Calculated properties

Q: What does r²SCAN give for W3TaGeSi7 (space group Cm)?
A: The volume of the conventional unit cell (Z = 2) is 332.8 Å³ and the volume per atom is 13.87 Å³.

Q: What does r²SCAN give for TiAl2BaO6 (space group P4/mmm)?
A: The volume of the conventional unit cell is 102.7 Å³, the number of formula units Z is 1 and the volume per atom is 10.27 Å³.

Task: estimate the PET-OMat-S (machine-learned potential) result for InAl3P3Bi (space group P3m1).
Answer: cell volume 199.3 Å³, number of formula units Z 1 and volume per atom 24.92 Å³

Task: estimate the PET-MAD-S 1.6 (machine-learned potential) result for SnCd3S2Se2 (space group R3m).
Answer: volume of the conventional unit cell (hexagonal axes) 541.0 Å³, number of atoms in the cell 24 and volume per atom 22.54 Å³

Task: estimate the GGA-PBEsol result for In3Np (space group Pm-3m).
Answer: unit cell volume (Z = 1) 94.47 Å³ and volume per atom 23.62 Å³

Task: estimate the r2SCAN+rVV10 result for C4H7CdIN2OS2 (space group P2_1/c).
Answer: conventional cell volume 993.6 Å³, number of atoms in the cell 72 and volume per atom 13.80 Å³

Task: estimate the SOGGA result for MoRu2RhAl2 (space group P4mm).
Answer: unit-cell volume (6 atoms) 80.68 Å³ and volume per atom 13.45 Å³

Task: estimate the GGA-PBE result for NiRuGe (space group P6_3/mmc).
Answer: unit cell volume 80.37 Å³, number of formula units Z 2 and volume per atom 13.39 Å³